TiRb3Cl6 (space group C2/c) by r2SCAN+U+rVV10 => magnetisation 0.040 T
Pt9CrV2 (space group P4/mmm) by r²SCAN => magnetisation 0.36 T, spin polarisation at Fermi level 51 %
IrAg2F6 (space group C2/m) by r²SCAN => magnetisation 0.088 T
Pd5Ni (space group Cmmm) by r²SCAN => magnetisation 0.40 T
Cs2LiYbI6 (space group Fm-3m) by r2SCAN+rVV10 => magnetisation 0.026 T, spin polarisation at Fermi level -60 %
Eu2H2BrCl (space group P4mm) by r²SCAN => magnetisation 1.37 T
SnZrLa (space group P4/nmm) by r²SCAN => magnetisation 0.047 T, spin polarisation at Fermi level -26 %
Rh2Ni3Co (space group C2/m) by r²SCAN => magnetisation 1.00 T, spin polarisation at Fermi level -61 %
CuNi8Co4 (space group C2/m) by r²SCAN => magnetisation 1.13 T, spin polarisation at Fermi level -69 %
TaCoIr (space group C2/m) by r²SCAN => magnetisation 0.37 T, spin polarisation at Fermi level 18 %
CeVSbO6 (space group P-31c) by r2SCAN+U => magnetisation 0.20 T
Pd33RhMn10I2 (space group Amm2) by r²SCAN (remark: the magnetic order is undecided) => magnetisation 0.03 T, size of the spin polarisation at Fermi level 6 %, lead of parallel spins over the best other order -41 meV per magnetic atom
Zn2Pt3Fe (space group P4/mmm) by r²SCAN => magnetisation 0.52 T, spin polarisation at Fermi level -41 %
YNi12 (space group I4/mmm) by r²SCAN => magnetisation 0.54 T, spin polarisation at Fermi level -77 %
NpScNa2S4 (space group P2/m) by r²SCAN => magnetisation 0.26 T
Sc3MnPd2 (space group Pmmm) by r²SCAN => magnetisation 0.33 T, spin polarisation at Fermi level -8 %